Computed values

ordered ZnGa0.75Al0.25 (C2/m) was studied in r²SCAN, where its Zn 3d partial density of states at the Fermi level per eV per Zn atom equals 0.009, its Ga 4s partial density of states at the Fermi level per eV per Ga atom equals 0.076, its Ga 4p partial density of states at the Fermi level per eV per Ga atom equals 0.33 and its Al 3p partial density of states at the Fermi level per eV per Al atom equals 0.29.

Within HSE06 + SOC, positive charge carriers (holes) in breyite (CaSiO3) is found to have a Seebeck coefficient α for a doping density of 1e+18/cm³ at 900 K of 766 uV/K, a Seebeck coefficient α for a doping density of 1e+19/cm³ at 900 K of 567 uV/K, a Seebeck coefficient α for a doping density of 1e+20/cm³ at 900 K of 368 uV/K and a Seebeck coefficient α for a doping density of 1e+21/cm³ at 900 K of 164 uV/K.

LaRhAg2 (I4/mmm) was studied in r²SCAN, where its La 5d partial density of states at the Fermi level per eV per La atom equals 0.30, its La 4f partial density of states at the Fermi level per eV per La atom equals 0.033, its Rh 4d partial density of states at the Fermi level per eV per Rh atom equals 0.12 and its Ag 4d partial density of states at the Fermi level per eV per Ag atom equals 0.011.

Within r2SCAN+rVV10, BiAgSBr2 (Cmcm) is found to have a mean energy of the filled sulfur 3p states measured from the valence band edge of -3.36 eV, a 4p-projected electron count per Br site in the occupied bands of 5.4 and a mean energy of the filled bromine 4p states measured from the valence band edge of -3.20 eV.

Cu5Pa (F-43m) was studied in r²SCAN, where its formation energy relative to the convex hull equals 0.0 meV/atom, its atomisation energy per atom equals 4.37 eV/atom, its mass density equals 10.7 g/cm³ and its formation enthalpy with spin-orbit coupling equals -0.087 eV/atom.

Nb4InC2N (P-6m2) was studied in r²SCAN, where its formation energy per atom equals -0.74 eV/atom.

InAgTe2 (P-4m2) (at a temperature of 300 K) was studied in r2SCAN+rVV10, where its phonon frequency below which 50% of the heat is carried equals 24 cm⁻¹ and its phonon frequency below which 90% of the heat is carried equals 71 cm⁻¹.

Zn3Cs2GeP4 (C222) was studied in r2SCAN+rVV10, where its me* equals 0.28 m_e.

Sb2OSSe (C2/m) was studied in r2SCAN+D3(BJ), where its formation energy per atom equals -0.70 eV/atom.

Re2NaO2Cl6 (Immm) was studied in r2SCAN+rVV10, where its Re 5d partial density of states at the Fermi level per eV per Re atom equals 0.74, its O 2p partial density of states at the Fermi level per eV per O atom equals 0.18 and its Cl 3p partial density of states at the Fermi level per eV per Cl atom equals 0.052.

Within r2SCAN+rVV10, In2Sr3O5Br2 (I4/mmm) is found to have a 5s-projected electron count per In site in the occupied bands of 0.5, a mean energy of the filled indium 5s states measured from the valence band edge of -5.41 eV, a 5p-projected electron count per In site in the occupied bands of 0.8, a mean energy of the filled indium 5p states measured from the valence band edge of -3.27 eV, a 2p-projected electron count per O site in the occupied bands of 5.1 and a mean energy of the filled oxygen 2p states measured from the valence band edge of -1.93 eV.

Within r²SCAN, Ga4CdAs4Se (R3m) is found to have a 4d-projected electron count per Cd site in the occupied bands of 10, a mean energy of the filled cadmium 4d states measured from the valence band edge of -8.53 eV, a 4s-projected electron count per Ga site in the occupied bands of 1.1, a mean energy of the filled gallium 4s states measured from the valence band edge of -6.93 eV, a 4p-projected electron count per Ga site in the occupied bands of 1.8 and a 4s-projected electron count per As site in the occupied bands of 1.5.